Calculated properties

LaScAgIn [F-43m, cubic] by r2SCAN -> magnetic moment 0.00 μB/formula unit
2H-strontium nickelate by r2SCAN -> magnetic moment 0.00 μB/formula unit
AlZr3Si2S3 [Pmmn, orthorhombic] by r2SCAN -> magnetic moment 0.00 μB/formula unit
GeTa3Te6 [Pnma, orthorhombic] by r²SCAN+rVV10 -> magnetic moment 0.00 μB/formula unit
Ti4RhCo [P4/mmm, tetragonal] by HISS -> magnetic moment 0.48 μB/formula unit
Ba2BeBi2 [Ibam, orthorhombic] by r²SCAN+rVV10 -> magnetic moment 0.00 μB/formula unit
Ag2SbSe3 [C2/m, monoclinic] by r²SCAN+rVV10 -> magnetic moment 0.00 μB/formula unit
CsNi2P2 [I4/mmm, tetragonal] by PBE -> magnetic moment 0.00 μB/formula unit